Calculated properties

Task: estimate the TM result for Ru2LaGeP (space group I4mm).
Answer: cell volume V 174.9 Å³, number of atoms in the cell 10 and volume per atom 17.49 Å³

Task: estimate the PBEsol result for Nb2BiInO8 (space group I-4).
Answer: volume of the unit cell 294.7 Å³ and number of formula units Z 2

Q: What does AM05 give for In4Cu7Au (space group P-3m1)?
A: The volume of the unit cell is 181.0 Å³ and the number of atoms in the cell is 12.

Task: estimate the r²SCAN result for Nb8SrO14 (space group Pbam).
Answer: unit cell volume 566.3 Å³ and number of atoms in the cell 46

Task: estimate the r2SCAN+rVV10 result for HgBaGeTe4 (space group I-4).
Answer: unit cell volume (14 atoms) 504.4 Å³

Q: What does LDA give for ordered PbS0.75Se0.25 (space group R-3m)?
A: The unit-cell volume (hexagonal axes) is 602.2 Å³ and the number of atoms in the cell is 24.

Q: What does r²SCAN give for Nb3B2 (space group P4/mbm)?
A: The unit cell volume is 126.7 Å³ and the number of atoms in the cell is 10.

Q: What does MACE-MPA-0 (machine-learned potential) give for ScIn5N6 (space group Pmm2)?
A: The cell volume (12 atoms) is 191.4 Å³ and the volume per atom is 15.95 Å³.

Task: estimate the r2SCAN+rVV10 result for CuRhMg2Ba4 (space group P-6m2).
Answer: cell volume 320.0 Å³ and number of formula units Z 1

Task: estimate the HSE06 result for AlZnNiZr (space group P-3m1).
Answer: cell volume V (Z = 2) 125.2 Å³

Q: What does r²SCAN give for Co2La2O3S2 (space group I4/mmm) (remark: not the ground state)?
A: The volume of the unit cell is 285.2 Å³ and the number of formula units Z is 2.

Task: estimate the r2SCAN+U result for RhCuTeO6 (space group C2/c).
Answer: unit-cell volume (36 atoms) 400.3 Å³ and volume per atom 11.12 Å³

Q: What does r2SCAN+rVV10 give for Tm6C3Te2 (space group C2/m)?
A: The volume of the conventional unit cell (Z = 2) is 482.7 Å³.

Q: What does HSE06 give for TiPdSn (space group P63/mmc)?
A: The unit cell volume (Z = 2) is 104.1 Å³.

Task: estimate the PET-OMat-S (machine-learned potential) result for InAgAu2Pd (space group P3m1).
Answer: unit cell volume (5 atoms) 101.1 Å³

Task: estimate the r2SCAN+U result for MoLiF4 (space group Pbcn).
Answer: volume of the conventional unit cell 275.3 Å³ and number of atoms in the cell 24

Q: What does HSE06 give for Mg2Ba4B3C9O15N9 (space group R3)?
A: The volume of the conventional unit cell (hexagonal axes) is 1455 Å³ and the number of atoms in the cell is 126.

Q: What does PBEsol give for ZnRh2Sc3 (space group P4/mmm)?
A: The unit cell volume (Z = 1) is 100.8 Å³.

Q: What does r2SCAN+D3(BJ)-ATM give for Zn3Pt3Sc2Zr (space group Amm2)?
A: The conventional cell volume is 308.1 Å³ and the number of atoms in the cell is 18.

Task: estimate the r²SCAN result for Ta2LiNaO6 (space group Pmn21).
Answer: cell volume (20 atoms) 225.8 Å³

Q: What does r2SCAN+U give for CuLaO3 (space group Pnma)?
A: The volume of the unit cell (20 atoms) is 231.0 Å³.

Task: estimate the PBEsol result for CsAgH3 (space group I4/mmm).
Answer: volume of the unit cell (Z = 4) 343.1 Å³

Q: What does r²SCAN give for vacancy-ordered double perovskite cesium hexabromostannate?
A: The unit-cell volume (Z = 4) is 1324 Å³ and the volume per atom is 36.76 Å³.

Task: estimate the revPBE+D3 result for Dy2Ba3P4S16 (space group Pbcn).
Answer: cell volume V 2378 Å³ and number of formula units Z 4